DFT results

r2SCAN+rVV10 gives Na2CeBiSe4 [P2/m] a field gradient Vzz (Bi) of 3.31 ×10²¹ V/m², a field gradient's asymmetry (Bi) of 0.52, a quadrupole coupling size (Bi) of 33.8 MHz and a highest NQR line (Bi) of 5.51 MHz.

r2SCAN with HSE06 band edges gives Li on Cd's site in Cu2CdGeTeS3 [Cm] (in the growth that favours it most) a formation energy with Fermi level at valence band top (charge 0) of 0.78 eV and a formation energy with Fermi level at valence band top (charge -1) of 0.83 eV.

r2SCAN predicts that Am3Si6N11 [P4bm] has a sizes of spin moments (with spin-orbit coupling, Am) of 5.38 μB and a net spin moment (with spin-orbit coupling) of 17.53 μB per formula unit.

r2SCAN gives silver copper sulfide [Cmcm] a mean on site force constant (Ag) of 67 N/m, a mean on site force constant (Cu) of 72 N/m and a mean on site force constant (S) of 145 N/m.

DD-RSH-CAM gives interstitial Zn in 6H-ZnS [P63mc] (remark: further charges may be stable) a transition level above valence band (+2/+1) of 2.80 eV, a transition level below conduction band (+2/+1) of 1.31 eV, a transition level above valence band (+1/0) of 3.09 eV and a transition level below conduction band (+1/0) of 1.02 eV.

r2SCAN gives Hf2Mo3Si [P63/mmc] an energy of formation of -0.36 eV/atom.

r2SCAN predicts that ULa3O6Cl3 [P6_3/m] has a volume of 17.2 Å³/atom.

PET-OMat-S (machine-learned potential) gives GaFe2C [P-6m2] ((10-10) plane strained biaxially by -1%) a volume of 10.6 Å³/atom.

r2SCAN predicts that Zn2MgCa5 [I4/mcm] has a nearest neighbours (Zn–Zn) of 2.70 Å, a nearest neighbours (Ca–Zn) of 3.16 Å and a nearest neighbours (Ca–Mg) of 3.47 Å.

r2SCAN gives Zn2Mg5 [C2/c] a states at the Fermi level of 0.37 per eV per atom.

r2SCAN predicts that Al2CuY6 [P4_2/mnm] has a states at the Fermi level of 0.91 per eV per atom.

r2SCAN+D3(BJ) predicts that an ultrathin sheet of Nb2CSe2 [R-3m] (2 ML) (remark: doubtful: the differences between the cells may be largely numerical noise or rounding) has a work function of 5.18 eV.

PBEsol+DMFT gives a (10-10)-oriented surface of Sn2AgPd2 [P-3m1] (3.9 Å thick film) a largest lasting moment of a d shell in the paramagnet of 0.016 μB, a largest instantaneous moment of a d shell of 0.641 μB and a mass enhancement of the quasiparticles of 1.010.

r2SCAN predicts that In3Au3AgPd2 [P-62m] has a field gradient Vzz (In) of -5.13 ×10²¹ V/m², a field gradient's asymmetry (In) of 0.62, a quadrupole coupling size (In) of 95.7 MHz and a highest NQR line (In) of 15.4 MHz.

r2SCAN gives Sn4PdY2 [Amm2] a reflectance (450 nm) of 51 %, a reflectance (550 nm) of 56 %, a reflectance (633 nm) of 55 % and a reflectance (650 nm) of 56 %.

r2SCAN predicts that cubic perovskite MoBaO3 [Pm-3m] has a net moment of 0.00 μB/atom.

r2SCAN predicts that Li2ZnGeSe4 [Pc] has a bulk modulus of 37 GPa.

r2SCAN+rVV10 shifted to the HSE06 gap predicts that K2Rb2OAt2 [I4/mmm] has a refractive index at long wavelengths of 1.78, an electronic permittivity of 3.17, a refractive index at 589 nm of 1.87, a birefringence at long wavelengths of 0.039, a birefringence at 589 nm of 0.063 and an onset of direct absorption at 1 per μm of 2.23 eV.

r2SCAN gives titanium digermanide deposited on gallium nitride (10-10) an interface energy of -0.14 J/m².

r2SCAN+rVV10 predicts that TlCsBr2 [R-3m] has a field gradient Vzz (Br) of -0.43 ×10²¹ V/m², a field gradient's asymmetry (Br) of 0.00, a quadrupole coupling size (Br) of 3.24 MHz and a highest NQR line (Br) of 1.62 MHz.

HSE06 predicts that ordered Mg0.25Cd0.75S [P-43m] has a theoretical least direct gap of 2.65 eV, a theoretical band gap with spin-orbit coupling of 2.63 eV, a density of 4.11 g/cm³ and an energy above competing phases of 9 meV/atom.

r2SCAN predicts that Rh3ZrCa2 [Cmmm] has a states at the Fermi level of 0.41 per eV per atom.

r2SCAN predicts that ZnRh4Mn3 [Pmmm] has a net moment of 0.00 μB/atom.

r2SCAN predicts that a random solid solution of MoC0.5P0.5 [P-6m2] has a mean nearest neighbour distances (Mo–C) of 2.28 Å and a mean nearest neighbour distances (Mo–P) of 2.39 Å.

r2SCAN+rVV10 predicts that C28H32N6 [P-1] has an electron mass (at 6° from a) of 5.3 m_e, an electron mass (at 5° from the normal to the ab plane) of 8.1 m_e and an electron mass (at 14° from the normal to the ac plane) of 13 m_e.

HSE06 gives a (01-12)-oriented surface of CuGdO2 [R-3m] (outermost layer O, subsurface GdCu, from the bulk band edges) a surface electron affinity of 1.44 eV.

r2SCAN predicts that samarium(III) formate [R3m] (remark: without LO-TO splitting) has a top optical phonon of 3052 cm-1.

r2SCAN gives Al5Au13 [C2/m] a states at the Fermi level of 0.26 per eV per atom.

MS-PBEl gives CdHgTe2 [Pmn21] (remark: doubtful: the gap is so narrow that the bands may be crossed or inverted) a theoretical band gap of 0.08 eV.

r2SCAN + SOC predicts that In3ScF6 [I4/m] has a valence spin splitting of 0.00 meV, a valence spin splitting coefficient α of 0.00 eV Å, a conduction spin splitting of 0.00 meV and a conduction spin splitting coefficient α of 0.00 eV Å.

r2SCAN predicts that Ni3Ir13 [Amm2] has a states at the Fermi level of 1.09 per eV per atom.

r2SCAN predicts that Fe2Ca2N3 [C2/m] has a bulk over shear modulus of 2.05, a longitudinal sound speed of 6.70 km/s, a transverse sound speed of 3.64 km/s, a mean sound speed of 4.07 km/s, a Debye temperature of 512 K and a minimum lattice thermal conductivity of 1.4 W/(m K).